{"formula": "CaRh4Ga6", "sg": "P-6m2", "xc": "r2SCAN", "field gradient Vzz (Ca) [×10²¹ V/m²]": -1.45, "field gradient's asymmetry (Ca)": 0.00, "quadrupole coupling size (Ca) [MHz]": 1.43, "highest NQR line (Ca) [MHz]": 0.307}
{"formula": "trigonal Ga2InNAs2", "sg": "P3m1, #156", "xc": "r2SCAN", "formation energy [eV/atom]": -0.1}
{"formula": "hexagonal Y2Cu3Al", "sg": "P6_3/mmc, #194", "xc": "r2SCAN", "interband ε2 (3 eV)": 8.6, "interband ε2 (5 eV)": 7.1}
{"formula": "monoclinic CaY2ScBi4", "sg": "P2/m, #10", "xc": "r2SCAN+rVV10", "quadrupole coupling size (Sc) [MHz]": 1.75, "highest NQR line (Sc) [MHz]": 0.374}
{"formula": "monoclinic Na3PuSb2Te6", "sg": "C2/m, #12", "xc": "HSE06", "calculated band gap [eV]": 1.7}
{"formula": "cubic GeSi5N8", "sg": "F-43m, #216", "case": "+1.6% uniaxial strain along [111], other dimensions held", "xc": "RS-DDH", "calculated smallest direct gap [eV]": 5.048}
{"formula": "triclinic Au3Ge2Sb2", "sg": "P-1, #2", "xc": "r2SCAN", "quadrupole coupling size (Sb) [MHz]": 118, "highest NQR line (Sb) [MHz]": 35.3}
{"formula": "BaTe", "sg": "Pm-3m", "case": "at 3 GPa", "xc": "HSE06", "calculated band gap [eV]": 1.3}
{"formula": "orthorhombic CdSO4", "sg": "Cmcm, #63", "case": "at 300 K", "xc": "r2SCAN", "median speed (heat carriers along the best direction) [km/s]": 2.1}
{"formula": "orthorhombic NiRuGe2", "sg": "Pmc2_1, #26", "xc": "r2SCAN", "plasma frequency [eV]": 1.22, "rms Fermi velocity [×10⁵ m/s]": 2.37, "resistivity times mean free path [×10⁻¹⁶ Ω m²]": 85.0, "lowest plasma frequency [eV]": 1.05, "highest plasma frequency [eV]": 1.50, "resistivity times mean free path along best axis [×10⁻¹⁶ Ω m²]": 64.0}
{"formula": "tetragonal Ag2GaAlSe4", "sg": "I-4, #82", "case": "vacancy on the Ag sublattice (V_Ag), site 2c at 0 0.5 0.25, in the growth that favours it most", "xc": "r2SCAN+rVV10 with HSE06 band edges", "formation energy with Fermi level at valence band top (charge 0) [eV]": 0.81, "formation energy with Fermi level at valence band top (charge -1) [eV]": 0.89}
{"formula": "hexagonal Nb2Co3Ga", "sg": "P6_3/mmc, #194", "xc": "r2SCAN", "absorption of a small sphere in water (400 to 700 nm) [μm²/μm³]": 12, "absorption of a small sphere in water (700 to 1350 nm) [μm²/μm³]": 3.7}